1. Ru3Si2B2 (Cmmm): TM unit-cell volume 151.0 Å³, number of formula units Z 2
2. Au4As4Se3S (P1): rev-vdW-DF2 unit-cell volume 277.9 Å³, number of atoms in the cell 12
3. Sr3Al2N4 (Pnna): r2SCAN unit-cell volume (Z = 4) 563.8 Å³
4. MnBO3 (C2/c): HSE06 unit-cell volume (Z = 4) 181.8 Å³
5. Be2Zn2STe3 (Pmm2): HSE06 unit-cell volume (8 atoms) 185.8 Å³, volume per atom 23.23 Å³
6. Na2W2O7 (C2/m): PBE unit-cell volume 374.4 Å³, number of atoms in the cell 22
7. Sr9Sn3O2 (P-3m1): r2SCAN unit-cell volume (14 atoms) 427.7 Å³
8. Na2ThSb2 (P-3m1): r2SCAN+rVV10 unit-cell volume 156.5 Å³, number of atoms in the cell 5
9. PbGeO3 (Pm-3m): SCAN unit-cell volume (5 atoms) 56.30 Å³
10. Cd2BeO3 (Cmcm): r2SCAN unit-cell volume (24 atoms) 299.8 Å³, volume per atom 12.49 Å³
11. MoPt2Ni (P4/mmm): HSE12s unit-cell volume (4 atoms) 55.38 Å³, volume per atom 13.85 Å³
12. WMo2 (I4/mmm): SevenNet-l3i5 (machine-learned potential) unit-cell volume 96.05 Å³, number of formula units Z 2